Calculated properties

Within r²SCAN, Sc6PoO12 (space group R-3) is found to have a mean atomic volume of 12 Å³ per atom. tetragonal Au7Cu (space group No. 139) was studied in GGA-PBEsol, where its mean atomic volume equals 16 Å³ per atom. Within PET-OMAD-S (machine-learned potential), ZnAlGaSe4 (space group I-4) is found to have a mean atomic volume of 24 Å³ per atom. cubic germanium nitride (Ge3N4) (space group No. 220) was studied in GGA-PBEsol, where its mean atomic volume equals 11 Å³ per atom. Within r²SCAN, CuZrF6 (space group P-31c) is found to have a mean atomic volume of 13 Å³ per atom. Within HSE, monoclinic ordered Sr0.75Ca0.25Se2 (space group No. 3) is found to have a mean atomic volume of 29 Å³ per atom. Within r²SCAN, Pd3Pt (space group Pmm2) is found to have a mean atomic volume of 15 Å³ per atom. tetragonal Ga4GeSb2Te (space group No. 82) was studied in r²SCAN, where its mean atomic volume equals 28 Å³ per atom.